Na2H2OTe [Pm]; PBEsol; unit cell volume 112.1 Å³; number of atoms in the cell 6
V2NiPd5 [I4/mmm]; PET-OMat-S (machine-learned potential); unit cell volume 228.0 Å³; number of formula units Z 2
LaPdP [F-43m]; r2SCAN; unit cell volume 275.1 Å³; number of formula units Z 4; volume per atom 22.93 Å³
IrRu2Ni [P-6m2]; PBE; unit cell volume (4 atoms) 53.55 Å³
Sb8Te3 [R-3m]; PBE; unit cell volume (hexagonal axes, Z = 3) 1076 Å³
Ag3AsSe3 [R3c]; PBE; unit cell volume (hexagonal axes, Z = 6) 1052 Å³; volume per atom 25.05 Å³
BaGaGeH [P3m1]; PET-OMAD-S (machine-learned potential); unit cell volume (Z = 1) 82.34 Å³
wurtzite lithium chloride; r2SCAN; unit cell volume (Z = 2) 81.80 Å³
YCu2Si2 [I4/mmm]; PBEsol; unit cell volume 152.6 Å³; number of formula units Z 2; volume per atom 15.26 Å³
phenacite-type germanium nitride; r2SCAN+D3(BJ); unit cell volume 171.4 Å³; number of atoms in the cell 14
Ho4NiGa12 [Im-3m]; r2SCAN; unit cell volume (Z = 2) 608.6 Å³
HfZrRh2P2 [R3m]; LAK; unit cell volume (hexagonal axes) 324.6 Å³; number of formula units Z 3
GdRuNiSi2 [I-4m2]; PBE; unit cell volume (10 atoms) 159.9 Å³
Mg7NiO8 [P4/mmm]; r2SCAN+U; unit cell volume 148.3 Å³; number of atoms in the cell 16
LiNbRhIn [F-43m]; r2SCAN; unit cell volume 251.4 Å³; number of atoms in the cell 16
VMo2N3 [R32]; WC; unit cell volume (hexagonal axes) 170.2 Å³; number of atoms in the cell 18; volume per atom 9.458 Å³